Computed values

Task: estimate the rVV10 result for Ge2S3Te in P3m1.
Answer: lowest optical phonon at the zone centre (negative if imaginary) 20.90 cm⁻¹